Ba4O10PtTi2 [Cmce], Pt vacancy defect (v_Pt), defect formation energy minimized over growth conditions
functional: r2SCAN with HSE06 band edges
remark: further charges may be stable
formation energy with Fermi level in mid gap: 0.82 eV

CdKSb [P4/nmm], Ba at the K position (Ba_K), defect formation energy minimized over growth conditions
functional: r2SCAN+rVV10 with HSE06 band edges
remark: further charges may be stable
formation energy with Fermi level in mid gap: 0.16 eV

AlBa2Se5Y [P-1], interstitial H atom (H_i), defect formation energy minimized over growth conditions
functional: r2SCAN+rVV10 with HSE06 band edges
formation energy with Fermi level in mid gap: 1.44 eV

CdCu2Se3SnTe [Cm], Pr at the Cd position (Pr_Cd), defect formation energy minimized over growth conditions
functional: r2SCAN+rVV10 with HSE06 band edges
formation energy with Fermi level in mid gap: 1.36 eV

Tm2Ti2O7 [Fd-3m], interstitial H, in the growth that favours it most
functional: r2SCAN with HSE06 band edges
remark: further charges may be stable
formation energy with Fermi level in mid gap: 0.43 eV

AgPS4Zn [Pna21], antisite Zn on the Ag sublattice (Zn_Ag), defect formation energy minimized over growth conditions
functional: r2SCAN with HSE06 band edges
remark: further charges may be stable
formation energy with Fermi level in mid gap: 1.08 eV

ordered Ga0.5Al1.5O3 [P-1], antisite Al on the Ga sublattice (Al_Ga), defect formation energy minimized over growth conditions
functional: r2SCAN with HSE06 band edges
formation energy with Fermi level in mid gap: -0.02 eV

AlCuSSe [I212121], S vacancy defect (v_S), defect formation energy minimized over growth conditions
functional: r2SCAN with HSE06 band edges
formation energy with Fermi level in mid gap: 2.13 eV

PS4Y [I41/acd], Mg at the Y position (Mg_Y), 8a site at x = 0, y = 0.25, z = 0.38, growth conditions giving the lowest defect formation energy
functional: r2SCAN with HSE06 band edges
formation energy with Fermi level in mid gap: 0.65 eV

AgMoO6P [P21/c], Sr at the Ag position (Sr_Ag), lattice site 4e (0.08, 0.21, 0.13), growth environment where the defect forms most readily
functional: r2SCAN with HSE06 band edges
remark: further charges may be stable
formation energy with Fermi level in mid gap: -0.11 eV

HP-clinoenstatite MgO3Si, antisite Mg on the Si sublattice (Mg_Si), defect formation energy minimized over growth conditions
functional: r2SCAN with HSE06 band edges
formation energy with Fermi level in mid gap: 2.22 eV

ordered W0.5Mo0.5Se2 [P-6m2], N at the Se position (N_Se), Wyck. 2h, x/a = 1/3, y/b = 2/3, z/c = 0.13, growth limit with the lowest defect E_f
functional: r2SCAN+rVV10 with HSE06 band edges
formation energy with Fermi level in mid gap: 1.15 eV

HgTe3Zn2 [Cc], Li at the Zn position (Li_Zn), 4a site at x = 0.0, y = 0.25, z = 0.5, growth conditions giving the lowest defect formation energy
functional: r2SCAN+rVV10 with HSE06 band edges
formation energy with Fermi level in mid gap: 0.03 eV

AgCd2InSe4 [I-42m], V on In's site, in the growth that favours it most
functional: r2SCAN+rVV10 with HSE06 band edges
formation energy with Fermi level in mid gap: 0.77 eV

CLaO [C2/m], N at the O position (N_O), defect formation energy minimized over growth conditions
functional: r2SCAN with HSE06 band edges
formation energy with Fermi level in mid gap: 0.87 eV

Cu2HfSTe2 [C2/m], Te vacancy defect (v_Te), Wyckoff position 4i (0.07, 0, 0.79), at the chemical potential limit that most favours the defect
functional: r2SCAN with HSE06 band edges
remark: further charges may be stable
formation energy with Fermi level in mid gap: 3.17 eV